Computed values

We ran PET-OMat-S (machine-learned potential) on USb2 (Pa-3, no. 205) and found that its total-energy difference E − E_Pnma is 448.0 meV per atom.